α-quartz silicon dioxide, S–Ge defect pair (S<sub>O</sub>–Ge<sub>Si</sub>); DFT (r2SCAN); metastable transition level above valence band (+2/+1): -0.68 eV
Y<sub>2</sub>Au<sub>5</sub>Zn<sub>5</sub> [Pmmm]; DFT (r2SCAN); calculated band gap: 0.00 eV